DFT results

GaCu2Ca3 in #123 by PBEsol -> cell volume (6 atoms) 132.1 Å³
ZnPb4S4Te in #44 by PET-MAD-S 1.6 (machine-learned potential) -> unit cell volume (20 atoms) 666.0 Å³
olivine-type ZnTm2S4 by PBE -> unit-cell volume (28 atoms) 656.3 Å³
GaZnAg6 in #187 by SOGGA11 -> unit cell volume (Z = 1) 143.2 Å³, volume per atom 17.90 Å³
Sn3Pb3Ca2 in #115 by PBEsol -> unit cell volume 217.7 Å³, number of atoms in the cell 8
ZrPd2Si2 in #139 by r2SCAN -> volume of the unit cell (Z = 2) 158.0 Å³, volume per atom 15.80 Å³
sodium manganese dioxide in #59 by r2SCAN -> conventional cell volume 85.60 Å³, number of formula units Z 2
silicon diphosphide in #111 by r2SCAN -> unit-cell volume 385.4 Å³, number of atoms in the cell 21
RuMgPu2 in #123 by PBE -> cell volume V 184.8 Å³, number of atoms in the cell 8
ZnNiPtCd in #119 by PET-OMat-S (machine-learned potential) -> unit cell volume (8 atoms) 120.4 Å³
AlIn5N4As2 in #156 by PBEsol -> conventional cell volume 217.4 Å³, number of formula units Z 1, volume per atom 18.12 Å³
PtMgAs in #216 by r2SCAN -> unit-cell volume (Z = 4) 222.5 Å³
ordered Hf0.5Zr0.5Mo1.5W0.5 in #160 by SevenNet-0 (machine-learned potential) -> volume of the unit cell (hexagonal axes) 331.4 Å³, number of atoms in the cell 18
V2IrGaO8 in #58 by r2SCAN+U -> unit cell volume (24 atoms) 284.6 Å³
Cr2TbAs2 in #59 by PBE -> cell volume 186.9 Å³, number of formula units Z 2
Al3RhMg2 in #194 by r2SCAN+SOC -> cell volume V 200.1 Å³, number of formula units Z 2